DFT results

## TlMnGaSe3 [P21/m, monoclinic]
r2SCAN+rVV10 results
E_form: -0.67 eV/atom

## Na3Ac2NpTe6 [C2/m]
r2SCAN+rVV10 results
effective electron mass at 27° to the [101] direction: 0.43 mₑ
electron mass parallel to the b-axis: 0.49 mₑ
effective electron mass at 14° to the [10−1] direction: 0.56 mₑ

## BaZnSbF [P4/nmm, tetragonal]
r²SCAN results
electric field gradient (EFG) V_zz at barium nuclei: 3.88 ×10²¹ V/m²
electric field gradient asymmetry η at the barium nucleus: 0.00
Ba NQCC (absolute value): 22.1 MHz
highest zero-field quadrupole resonance frequency of the Ba nuclei: 11.1 MHz
electric field gradient (EFG) V_zz at zinc nuclei: -1.27 ×10²¹ V/m²
electric field gradient asymmetry η at the zinc nucleus: 0.00

## germanium ditelluride [I-42d, tetragonal], at 600 K
r2SCAN+rVV10 results
phonon thermal conductivity (κ_ph): 0.63 W/(m K)
monoisotopic lattice thermal conductivity: 0.64 W/(m K)
lattice thermal conductivity of a polycrystal with 100 nm grains: 0.57 W/(m K)
phonon thermal diffusivity: 0.52 mm²/s
ρc_v: 1.21 MJ/(m³ K)
heat-capacity-weighted anharmonic linewidth (% of frequency): 3.9